Calculated properties

With optB86b-vdW, we obtain for Zn<sub>2</sub>GeO<sub>4</sub> (R-3, no. 148) a conventional cell volume (hexagonal axes) of 1701 Å³ and a number of atoms in the cell of 126. With PBEsol, we obtain for Y<sub>2</sub>BiTaO<sub>7</sub> (C222<sub>1</sub>, no. 20) a conventional cell volume of 597.5 Å³ and a number of formula units Z of 4. With PBEsol, we obtain for Ti<sub>3</sub>ZnIn<sub>2</sub> (P4/mmm, no. 123) a conventional cell volume (6 atoms) of 103.4 Å³. With PET-OMAD-S+D3(BJ) (machine-learned potential), we obtain for Ga<sub>3</sub>PSb<sub>2</sub> (I-4m2, no. 119) a conventional cell volume (12 atoms) of 295.2 Å³. With r²SCAN+rVV10, we obtain for MgSnTe<sub>2</sub> (R-3m, no. 166) a conventional cell volume (hexagonal axes) of 350.2 Å³ and a number of formula units Z of 3. With r2SCAN, we obtain for Sr<sub>2</sub>Ca<sub>2</sub>Mg<sub>2</sub>AsP<sub>3</sub> (Cm, no. 8) a conventional cell volume of 505.2 Å³ and a number of atoms in the cell of 20. With r²SCAN+U, we obtain for MnTi(BO<sub>3</sub>)<sub>2</sub> (R-3, no. 148) a conventional cell volume (hexagonal axes) of 287.4 Å³ and a number of formula units Z of 3. With PET-OMAD-S (machine-learned potential), we obtain for IrTeS<sub>2</sub> (C2/m, no. 12) a conventional cell volume (8 atoms) of 168.6 Å³ and a volume per atom of 21.08 Å³. With MACE-MPA-0 (machine-learned potential), we obtain for KNa<sub>3</sub>Ba<sub>2</sub>Sn<sub>2</sub>O<sub>8</sub> (P1, no. 1) a conventional cell volume of 268.2 Å³ and a number of atoms in the cell of 16. Calculations on TiAu<sub>8</sub> (I4/mmm, no. 139) with HSE06 yield a conventional cell volume (18 atoms) of 312.9 Å³. Calculations on HfNbC<sub>2</sub> (R-3m, no. 166) with PBEsol yield a conventional cell volume (hexagonal axes) of 138.8 Å³ and a number of formula units Z of 3. With PET-OMat-S (machine-learned potential), we obtain for YIr2Si2 (I4/mmm) a conventional cell volume (10 atoms) of 166.1 Å³.